{"formula": "LiCu3O4", "sg": "C2/m", "xc": "r2SCAN+rVV10", "shear modulus [GPa]": 44, "Young's modulus [GPa]": 116}
{"formula": "CsNbTeO6", "sg": "Imma", "xc": "r²SCAN", "shear modulus [GPa]": 93, "Young's modulus [GPa]": 224}
{"formula": "WNBr3", "sg": "P2_1/m", "xc": "r2SCAN+rVV10", "shear modulus [GPa]": 9, "Young's modulus [GPa]": 22}
{"formula": "Li5Pd4Zn2Ga7", "sg": "P-3m1", "xc": "r²SCAN", "shear modulus [GPa]": 31, "Young's modulus [GPa]": 83}
{"formula": "rocksalt ThC", "sg": "Fm-3m", "xc": "r²SCAN", "shear modulus [GPa]": 78, "Young's modulus [GPa]": 198}
{"formula": "VCrBe4", "sg": "P-3m1", "xc": "r²SCAN", "shear modulus [GPa]": 152, "Young's modulus [GPa]": 326}
{"formula": "ScCoB2", "sg": "Pnma", "xc": "r²SCAN", "shear modulus [GPa]": 137.6, "Young's modulus [GPa]": 336}
{"formula": "RaI2", "sg": "Fm-3m", "xc": "r2SCAN+rVV10", "shear modulus [GPa]": 7.5, "Young's modulus [GPa]": 20.3}
{"formula": "YbLuBeSi2", "sg": "Cmmm", "xc": "r²SCAN", "shear modulus [GPa]": 60.1, "Young's modulus [GPa]": 145}
{"formula": "CsNbO3", "sg": "P4mm", "xc": "r2SCAN+rVV10", "shear modulus [GPa]": 32.7, "Young's modulus [GPa]": 85.5}
{"formula": "Cu2MnIn", "sg": "Fm-3m", "xc": "r²SCAN", "shear modulus [GPa]": 37, "Young's modulus [GPa]": 101}
{"formula": "Sc3Ni4Si2B2", "sg": "Immm", "xc": "PBE", "shear modulus [GPa]": 83, "Young's modulus [GPa]": 212}
{"formula": "ZrVGe", "sg": "I4/mmm", "xc": "r²SCAN", "shear modulus [GPa]": 84, "Young's modulus [GPa]": 215}
{"formula": "CaBe2Ge2-type LaNi2As2", "xc": "r²SCAN", "shear modulus [GPa]": 58, "Young's modulus [GPa]": 151}
{"formula": "VMoC2", "sg": "R-3m", "xc": "r²SCAN", "shear modulus [GPa]": 207, "Young's modulus [GPa]": 515}
{"formula": "rutile GeO2", "sg": "P42/mnm", "xc": "r2SCAN+rVV10", "shear modulus [GPa]": 150, "Young's modulus [GPa]": 376, "measured": "shear modulus 150 GPa (tetragonal), Young's modulus 378 GPa (tetragonal, isotropic average)"}